* tetragonal Ag2 Ni1 Pd9 [P4/mmm]: r²SCAN (remark: doubtful) volume of the unit cell 180.3 Å³, number of atoms in the cell 12
* hexagonal B2 Cd1 Ti2 [P-6m2]: r²SCAN volume of the unit cell 64.15 Å³, number of atoms in the cell 5
* HgRhF6 [R-3]: HSE volume of the unit cell (hexagonal axes) 362.4 Å³, number of formula units Z 3, volume per atom 15.10 Å³
* tetragonal Cr3 N2 [I4/mmm]: GGA-PBE volume of the unit cell 93.50 Å³, number of atoms in the cell 10
* monoclinic Ca2 Hf1 Sb4 Zr1 [P2/m]: HSEsol volume of the unit cell 217.6 Å³, number of formula units Z 1
* ZnTe [F-43m]: GGA-PBEsol unit cell volume (Z = 4) 223.8 Å³
* Au2Sb [Fm-3m]: HSE unit-cell volume 275.4 Å³, number of formula units Z 4, volume per atom 22.95 Å³
* tetragonal Ba1 Ca2 P1 Sb1 [P4mm]: vdW-DF3-opt2 cell volume 185.4 Å³, number of formula units Z 1
* δ-titanium mononitride: MACE-MPA-0 (a learned potential that was trained on PBE), at its own relaxed structure and not DFT's volume of the unit cell 76.24 Å³, number of atoms in the cell 8, volume per atom 9.530 Å³
* tetragonal H4 V2 Zr1 [I4_1/a]: GGA-PBE cell volume 234.8 Å³, number of formula units Z 4, volume per atom 8.385 Å³
* Ga3Al2As5 [Cm]: PBE+D3(BJ) volume of the unit cell 460.6 Å³, number of formula units Z 2
* SrCuAl3 [Fmm2]: PET-MAD-S 1.6 (machine-learned potential) unit cell volume (20 atoms) 405.1 Å³
* rhombohedral As2 In2 S1 Te5 [R3m]: DFT-LDA volume of the unit cell (hexagonal axes) 803.9 Å³, number of formula units Z 3
* double perovskite LiLa2NbO6: PET-OMAD-S+D3(BJ) (machine-learned potential) volume of the conventional unit cell 253.7 Å³, number of formula units Z 2
* rhombohedral Rb1 Sb1 Te2 [R-3m]: r²SCAN+rVV10 conventional cell volume (hexagonal axes) 442.1 Å³, number of formula units Z 3
* monoclinic As3 O10 Sn2 [Cm]: GGA-PBEsol unit cell volume 415.2 Å³, number of atoms in the cell 30
* orthorhombic Mo5 V1 [Cmmm]: DFT-LDA volume of the unit cell 175.7 Å³, number of atoms in the cell 12, volume per atom 14.64 Å³
* orthorhombic Ba1 Co1 Er2 O5 [Immm]: r²SCAN+U volume of the conventional unit cell (18 atoms) 243.0 Å³
* monoclinic Cu4 Ge2 Si2 Y3 [Cm]: GGA-PBEsol cell volume V (Z = 2) 367.1 Å³
* trigonal Hf1 O4 Sn1 [P-3m1]: optB88-vdW volume of the unit cell (Z = 1) 82.95 Å³, volume per atom 13.83 Å³
* tetragonal Cu1 Mn3 Pt12 [P4/mmm]: r²SCAN+rVV10 unit-cell volume (Z = 1) 233.9 Å³
* monoclinic Ba1 Nb1 O6 Sr2 [C2/m]: GGA-PBEsol unit cell volume (Z = 2) 323.4 Å³, volume per atom 16.17 Å³
* hexagonal Nb1 Zr2 [P6/mmm]: SOGGA volume of the conventional unit cell (Z = 1) 60.42 Å³
* monoclinic Mg1 O8 Ta2 Zr1 [P2]: GGA-PBEsol cell volume (12 atoms) 138.8 Å³, volume per atom 11.57 Å³